Calculated properties

Bromine at the oxygen position (Br(O)) (next to 1 V) in cubic O7V2Zr in Pa-3, #205 (site fraction 1/28) was studied in r2SCAN+D3(BJ)-ATM, where its net μ_spin per cell equals 1 μB and its largest on-site spin moment equals 0.668 μB.
Within HSE06, lutetium at the strontium position (Lu(Sr)) in H4N2Sr in Fddd, #70 (site fraction 1/4) (remark: doubtful) is found to have a net μ_spin per cell of 0.250 μB and a largest on-site spin moment of 0.006 μB.
Gold at the zinc position (Au(Zn)) (site 2 of 2) in CdS3Zn2 in P63mc, #186 (site fraction 1/16) was studied in r2SCAN+D3(BJ) (remark: doubtful: the moment doesn't fit the electron count, so bands are partly filled on this k-mesh), where its net μ_spin per cell equals 0.778 μB and its largest on-site spin moment equals 0.200 μB.
Within r2SCAN, phosphorus at the sulfur position (P(S)) (2-fold site) in B2S4Sr in R-3, #148 (site fraction 1/24) is found to have a net μ_spin per cell of 1.018 μB and a largest on-site spin moment of 0.287 μB.
Tin at the bismuth position (Sn(Bi)) in AsBiK4Na2 in P-6m2, #187 (site fraction 1/4) was studied in PBEsol (remark: doubtful: the moment doesn't fit the electron count, so bands are partly filled on this k-mesh), where its net μ_spin per cell equals 1.25 μB and its largest on-site spin moment equals 0.204 μB.
Cadmium at the iridium position (Cd(Ir)) in BaH6IrNa in F-43m, #216 (site fraction 1/4) was studied in r2SCAN, where its net μ_spin per cell equals 1 μB and its largest on-site spin moment equals 0.067 μB.
A neutral rhodium vacancy defect (Vac(Rh)) in CuLi2O4Rh in P2/m, #10 (32-site supercell) was studied in HSE06 (remark: doubtful), where its net μ_spin per cell equals 5 μB and its largest on-site spin moment equals 1.026 μB.
Sodium at the barium position (Na(Ba)) in Ba2LaO6Ru in P-1, #2 (site fraction 1/6) was studied in PBEsol (remark: not the ground state; doubtful: the cell isn't fully relaxed), where its net μ_spin per cell equals 2.743 μB and its largest on-site spin moment equals 1.415 μB.
Within PBEsol, a neutral O vacancy (site 1 of 2) in Tl2Cr2PbO8 in R-3m (26-atom cell) is found to have a net μ_spin per cell of 2 μB and a largest on-site spin moment of 1.398 μB.
Within HSE06, a neutral In vacancy (site 3 of 5) in In5GaP4Sb2 in P3m1 (36-atom cell) (remark: doubtful) is found to have a net μ_spin per cell of 0.487 μB and a largest on-site spin moment of 0.034 μB.
Nickel at the chromium position (Ni(Cr)) in CrN3TiW in P3m1, #156 (site fraction 1/4) was studied in HSE06 (remark: doubtful: the result may owe much to the strain of another method's geometry), where its net μ_spin per cell equals 8.157 μB and its largest on-site spin moment equals 2.652 μB.
Within HSE06, a neutral phosphorus vacancy defect (Vac(P)) (site 1 of 3) in ordered GaP0.75Sb0.25 in P3m1, #156 (32-site supercell) (remark: doubtful) is found to have a net μ_spin per cell of 0.500 μB and a largest on-site spin moment of 0.129 μB.
Within r2SCAN+rVV10, a neutral tellurium vacancy defect (Va(Te)) (site 2 of 4) in MoTe4V in P-3m1, #164 (36-site supercell) is found to have a net μ_spin per cell of 8 μB and a largest on-site spin moment of 1.986 μB.
Within PBEsol, a neutral strontium vacancy defect (Vac(Sr)) in CrO6Sr2Ta in I4/m, #87 (30-site supercell) (remark: not the ground state) is found to have a net μ_spin per cell of 7 μB and a largest on-site spin moment of 1.979 μB.
Oxygen at the nitrogen position (O(N)) (site 2 of 4) in Al5Ga2N7 in Imm2, #44 (x_O = 7.14%) was studied in optB86b-vdW (remark: doubtful: the moment doesn't fit the electron count, so bands are partly filled on this k-mesh), where its net μ_spin per cell equals 0.720 μB and its largest on-site spin moment equals 0.024 μB.
Neutral bismuth on the molybdenum site (Bi(Mo)) (5-fold site) in BiCuMo2O8 in P1, #1 (36-site supercell) was studied in WC, where its net μ_spin per cell equals 1 μB and its largest on-site spin moment equals 0.442 μB.
Copper at the calcium position (Cu(Ca)) in fluorite CaF2 (site fraction 1/16) was studied in PBEsol+D3(BJ), where its net μ_spin per cell equals 1 μB and its largest on-site spin moment equals 0.714 μB.
Cadmium at the thallium position (Cd(Tl)) (3-fold site) in NbO4Tl3 in Imm2, #44 (site fraction 1/12) was studied in r2SCAN, where its net μ_spin per cell equals 1 μB and its largest on-site spin moment equals 0.127 μB.
Within TM, a neutral barium vacancy defect (Vac(Ba)) (site 2 of 2) in Ba4Bi3KO in I4/mcm, #140 (36-site supercell) (remark: doubtful: the moment doesn't fit the electron count, so bands are partly filled on this k-mesh) is found to have a net μ_spin per cell of 1.898 μB and a largest on-site spin moment of 0.148 μB.
Within r2SCAN, a neutral oxygen vacancy defect (Va(O)) (next to 5 Mg and 1 Zn) in Mg6O8VZn in P4/mmm, #123 (32-site supercell) is found to have a net μ_spin per cell of 6 μB and a largest on-site spin moment of 2.358 μB.
As substituting for Se in BiSeO in I4/mmm (1 in 10) was studied in r2SCAN, where its net μ_spin per cell equals 1 μB and its largest on-site spin moment equals 0.185 μB.
Germanium at the nitrogen position (Ge(N)) (site 2 of 2) in α-Mg3N2 (site fraction 1/16) was studied in r2SCAN, where its net μ_spin per cell equals 1 μB and its largest on-site spin moment equals 0.258 μB.
A neutral Bi vacancy (next to 3 I, 2 S and 1 Te) in a sheet of Bi2STeI2 (36-atom cell) was studied in PBEsol, where its net μ_spin per cell equals 1 μB and its largest on-site spin moment equals 0.277 μB.
Within r2SCAN, Pd substituting for Al in ZnAl2O4 spinel in Fd-3m (1 in 8) is found to have a net μ_spin per cell of 1 μB and a largest on-site spin moment of 0.577 μB.